We ran r2SCAN+rVV10 on monoclinic AgCdCl<sub>4</sub>Rb (P2<sub>1</sub>/m) and found that its m<sub>h</sub>* (∥ b) is 0.86 m_e and its hole effective mass along c is 36 m_e.
When monoclinic CmSbO<sub>4</sub> (P2<sub>1</sub>/c) is calculated with r2SCAN, the m<sub>h</sub>* (∥ b) is 10 m_e and the hole effective mass at 8 degrees from the crystallographic a direction is 24 m_e.
When orthorhombic AgK<sub>2</sub>S<sub>4</sub>Sb (Pnn2) is calculated with r2SCAN+rVV10, the m<sub>h</sub>* (∥ b) is 0.71 m_e, the a-axis hole effective mass is 0.73 m_e and the hole effective mass along c is 0.91 m_e.
We ran r2SCAN on orthorhombic Ag<sub>2</sub>AlBiS<sub>4</sub> (Pmn2<sub>1</sub>) and found that its m<sub>h</sub>* (∥ b) is 0.71 m_e, its a-axis hole effective mass is 0.82 m_e and its hole effective mass along c is 1.8 m_e.
We ran r2SCAN on orthorhombic F<sub>4</sub>SrZn (Cmc2<sub>1</sub>) and found that its a-axis hole effective mass is 0.80 m_e and its hole effective mass along c is 14 m_e.
We ran r2SCAN+rVV10 on monoclinic Br<sub>4</sub>LiSrTl (P2<sub>1</sub>/m) and found that its hole effective mass at 14° from the c axis is 1.4 m_e, its m<sub>h</sub>* (∥ b) is 1.6 m_e and its m<sub>h</sub> at 14° to the (100) plane normal is 3.9 m_e.
When Na3Sc2RhO6 (C2/m) is calculated with r2SCAN, the m<sub>h</sub>* (∥ b) is 4.6 m_e, the a-axis hole effective mass is 4.6 m_e and the out-of-plane hole effective mass (⊥ ab) is 5.7 m_e.
We ran r2SCAN+rVV10 on monoclinic Br<sub>5</sub>LiNa<sub>4</sub> (C2/m) and found that its m<sub>h</sub>* (∥ b) is 2.1 m_e, its hole mass 9° off the ab-plane normal is 2.4 m_e and its hole effective mass at 9 degrees from the crystallographic a direction is 2.5 m_e.
When monoclinic K<sub>2</sub>S<sub>2</sub>SeSi (C2/m) is calculated with r2SCAN+rVV10, the m<sub>h</sub>* (∥ b) is 1.3 m_e, the hole mass 8° off the ab-plane normal is 1.3 m_e and the hole effective mass at 8 degrees from the crystallographic a direction is 3.2 m_e.
We ran r2SCAN+rVV10 on NaYTeSe (R3m) and found that its effective mass of holes in the a–b plane is 0.44 m_e and its hole effective mass along c is 3.5 m_e.
When LaYS3 (P21/m) is calculated with r2SCAN, the m<sub>h</sub> at 13° to the (100) plane normal is 0.46 m_e, the m<sub>h</sub>* (∥ b) is 1.2 m_e and the hole effective mass at 13° from the c axis is 1.7 m_e.
When Ba2TaN3 (C2/c) is calculated with r2SCAN, the hole effective mass at 29 degrees from the crystallographic a direction is 1.9 m_e, the hole mass 29° off the ab-plane normal is 4.2 m_e and the m<sub>h</sub>* (∥ b) is 5.9 m_e.
We ran r2SCAN+rVV10 on tetragonal Ba<sub>5</sub>OSSb<sub>2</sub> (P4/mmm) and found that its effective mass of holes in the a–b plane is 0.25 m_e and its hole effective mass along c is 3.2 m_e.
We ran r2SCAN on triclinic Cd<sub>2</sub>P<sub>2</sub>O<sub>7</sub>·2H<sub>2</sub>O (P-1) and found that its m<sub>h</sub> at 9° to the (100) plane normal is 6.8 m_e and its hole mass 19° off the ab-plane normal is 14 m_e.
We ran r2SCAN on BaSb2B4O12 (C2/c) and found that its hole effective mass at 3 degrees from the crystallographic a direction is 4.6 m_e, its m<sub>h</sub>* (∥ b) is 4.8 m_e and its hole mass 3° off the ab-plane normal is 13 m_e.
We ran r2SCAN on monoclinic AlGeS<sub>3</sub>Tl (P2<sub>1</sub>/m) and found that its m<sub>h</sub>* (∥ b) is 0.39 m_e, its hole effective mass at 7 degrees from the crystallographic a direction is 0.40 m_e and its hole mass 7° off the ab-plane normal is 2.3 m_e.